DFT-r2SCAN predicts that Sc3Co2Ge3 in Cmcm has a total magnetic moment of 0.00 μB/formula unit.

DFT-r2SCAN predicts that TbWO4Br in P-1 (remark: 4f moments left out) has a total magnetic moment of 0.00 μB/formula unit.

DFT-r2SCAN predicts that Ba4Zn in I4/mmm has a total magnetic moment of 0.00 μB/formula unit.

r2SCAN+U gives FeHf(SO4)3 in Cc a total magnetic moment of 0.00 μB/formula unit.